With vdW-DF-cx, we obtain for Mo2WSn6 (space group C222) (remark: doubtful: it includes the strain energy of another functional's geometry) an E_mix (ref. MoSn2 and WSn2, both P6222) of -2.651 meV/atom.